Calculated properties

At the GGA-PBE level, Sm2MgGe2 (P4/mbm) (remark: 4f moments left out) shows a net magnetic moment of 0.00 μB per formula unit. At the r²SCAN+D4 level, SiTeS (P2$_{1}$/c) shows a net magnetic moment of 0.00 μB per formula unit. According to GGA-PBEsol, ZrCuAl (Imma) has a net magnetic moment of 0.58 μB per formula unit. At the GGA-PBEsol level, Co$_{2}$PtNi (Pmmm) (remark: another spin order may be lower) shows a net magnetic moment of 4.60 μB per formula unit. At the r2SCAN meta-GGA level, Rh5Pt6Zn (Immm) shows a net magnetic moment of 3.42 μB per formula unit. At the r²SCAN+rVV10 level, Sr$_{3}$MgHfN$_{4}$ (Pnna) shows a net magnetic moment of 0.00 μB per formula unit. According to r²SCAN+rVV10, SnBi$_{2}$Po$_{2}$Te$_{2}$ (R$\bar{3}$m) has a net magnetic moment of 0.00 μB per formula unit. According to GGA-PBE, CrFeAl$_{2}$Ge$_{2}$ (P$\bar{4}$m2) (remark: another spin order may be lower) has a net magnetic moment of 2.86 μB per formula unit. According to rSCAN, PtMn (Pm$\bar{3}$m) (remark: not the ground state) has a net magnetic moment of 4.69 μB per formula unit. At the r2SCAN meta-GGA level, HfCoAl$_{2}$ (Cmcm) shows a net magnetic moment of 0.00 μB per formula unit. At the GGA-PBE level, VSe2 (P-3m1) shows a net magnetic moment of 0.00 μB per formula unit. According to DFT-LDA, NbVS2Se2 (P-3m1) has a net magnetic moment of 0.21 μB per formula unit. At the r2SCAN meta-GGA level, Pd$_{2}$Cu$_{3}$ (C2/m) shows a net magnetic moment of 0.00 μB per formula unit. At the r²SCAN+rVV10 level, ScPtP (F$\bar{4}$3m) shows a net magnetic moment of 0.00 μB per formula unit. At the r2SCAN meta-GGA level, MgHoSn (I4/mmm) (remark: other calculations of this phase find no net moment) shows a net magnetic moment of 3.95 μB per formula unit. At the r²SCAN+D4 level, LuSc2Te2Br5 (P-1) shows a net magnetic moment of 0.00 μB per formula unit. According to r2SCAN meta-GGA, CaZn(CO$_{3}$)$_{2}$ (I$\bar{4}$2d) has a net magnetic moment of 0.00 μB per formula unit. According to r2SCAN meta-GGA, Ta$_{3}$Co$_{3}$GaSiAs (C222$_{1}$) has a net magnetic moment of 0.00 μB per formula unit. According to HSE06 hybrid DFT, TaPtAl (P6$_{3}$/mmc) has a net magnetic moment of 0.00 μB per formula unit. According to r2SCAN meta-GGA, ZnNi(CN)4 (I-4m2) has a net magnetic moment of 0.00 μB per formula unit. According to r²SCAN+U, Cs$_{2}$Mn(CO$_{3}$)$_{2}$ (R$\bar{3}$m) has a net magnetic moment of 0.00 μB per formula unit. At the r2SCAN meta-GGA level, Ni$_{2}$PtGa (P4/mmm) shows a net magnetic moment of 1.0 μB per formula unit. At the r²SCAN+rVV10 level, AuAl$_{2}$TiS$_{5}$ (Pc) shows a net magnetic moment of 0.00 μB per formula unit. At the r2SCAN meta-GGA level, V6OsPd (Pm-3) shows a net magnetic moment of 0.00 μB per formula unit. According to r2SCAN meta-GGA, Y$_{4}$Ag$_{3}$Al (Pmm2) has a net magnetic moment of 0.53 μB per formula unit. According to TPSS, Sr2TiMnO6 (Fm-3m) (remark: not the ground state) has a net magnetic moment of 3.0 μB per formula unit. At the PBEsol+SOC level, Ca$_{2}$FeO$_{3}$ (P$\bar{3}$m1) shows a net magnetic moment of 4.00 μB per formula unit. According to GGA-PBE, La4Cu6MnS10 (P-1) has a net magnetic moment of 5.00 μB per formula unit. At the r²SCAN+rVV10 level, Au$_{5}$In (R32) shows a net magnetic moment of 0.00 μB per formula unit. At the r²SCAN+rVV10 level, Pb$_{3}$SiO$_{5}$ (R3) shows a net magnetic moment of 0.00 μB per formula unit. According to WC, Fe$_{3}$CoAl$_{4}$ (P4/mmm) (remark: other calculations of this phase find no net moment) has a net magnetic moment of 1.84 μB per formula unit. According to r²SCAN+rVV10, VAu$_{5}$Ag$_{2}$ (I4/mmm) (remark: another spin order may be lower) has a net magnetic moment of 2.71 μB per formula unit.